Bi4Nb2O11 (P-1)
functional: r2SCAN
remark: without LO-TO splitting
top zone-centre optical mode: 871 cm-1

Cu3Cr4Ti2Se12 (C2/c)
functional: r2SCAN
Cu 3d contribution to N(EF) in states per eV per Cu atom: 0.28
Cr 3d contribution to N(EF) in states per eV per Cr atom: 0.14
Ti 3d contribution to N(EF) in states per eV per Ti atom: 0.22
Se 4p contribution to N(EF) in states per eV per Se atom: 0.25